formula; space group; functional; rigidity modulus [GPa]; elastic modulus [GPa]
Zr3TiO8; P1; r2SCAN+rVV10; 80; 213
ScMn4Al8; I4/mmm; r2SCAN meta-GGA; 84; 197